{"compound": "BeZn3S4", "space_group": "I-42m, No. 121", "system": "zinc self-interstitial (Zn_i), in the growth that favours it most", "method": "r2SCAN with HSE06 band edges", "remark": "further charges may be stable", "formation energy with Fermi level at valence band top (charge +1) [eV]": 1.53, "formation energy with Fermi level at valence band top (charge 0) [eV]": 4.19, "formation energy with Fermi level at valence band top (charge -1) [eV]": 7.69, "formation energy with Fermi level at valence band top (charge -2) [eV]": 11.15, "formation energy with Fermi level at valence band top (charge -3) [eV]": 15.89}
{"compound": "Ga5As3Se3", "space_group": "Pmm2, No. 25", "system": "magnesium dopant on a gallium site (Mg_Ga), site 2g at 0 0.34 0.01", "method": "HSE", "remark": "further charges may be stable", "transition level above valence band (+1/0) [eV]": 0.27, "transition level below conduction band (+1/0) [eV]": 1.20, "transition level above valence band (0/-1) [eV]": 0.44, "transition level below conduction band (0/-1) [eV]": 1.03}
{"compound": "AlSBr", "space_group": "Pca21", "method": "r2SCAN+rVV10", "volume [Å³/atom]": 26.3}
{"compound": "Pt3PdV2", "space_group": "Pmm2, No. 25", "method": "r²SCAN", "log moment slope with log volume": 4.07, "hydrostatic bulk modulus [GPa]": 221}
{"compound": "TiMgBi2O6", "space_group": "P21/c, No. 14", "method": "r2SCAN+rVV10", "hole self-trapping energy [eV]": 0.15, "depth of the self-trapped hole's level [eV]": 0.91}
{"compound": "RbN2", "space_group": "Immm, No. 71", "system": "(10-1) surface plane", "method": "r²SCAN", "surface energy [J/m2]": 0.27}
{"compound": "ScGaSi", "space_group": "C2/m", "method": "r²SCAN", "quadrupole coupling size (Ga) [MHz]": 16.7, "highest NQR line (Ga) [MHz]": 8.36, "field gradient Vzz (Si) [×10²¹ V/m²]": 2.99, "field gradient's asymmetry (Si)": 0.05}
{"compound": "Ag2ScY", "space_group": "Fm-3m, No. 225", "method": "r²SCAN", "reflectance (450 nm) [%]": 25, "reflectance (550 nm) [%]": 47, "reflectance (633 nm) [%]": 54, "reflectance (650 nm) [%]": 57}
{"compound": "RuY3O7", "space_group": "C2221, No. 20", "method": "PBEsol+DMFT at 600 K, paramagnetic", "largest instantaneous local moment along one axis by DMFT [μB]": 2.70, "paramagnet's largest lasting local moment along one axis by DMFT [μB]": 2.40, "gap of the paramagnet by DMFT [eV]": 0.5}
{"compound": "ABW-type AlCsSiO4", "system": "at 300 K", "method": "r²SCAN", "median speed (heat carriers) [km/s]": 2.7}
{"compound": "Co2SnP", "space_group": "Pmmn", "method": "r²SCAN", "elastic constant (C44) [GPa]": 77.3, "elastic constant (C55) [GPa]": 82.8, "elastic constant (C66) [GPa]": 115}
{"compound": "NiAl", "space_group": "Amm2", "method": "r²SCAN", "density of states within about 0.2 eV of the Fermi level [states/eV per atom]": 0.596}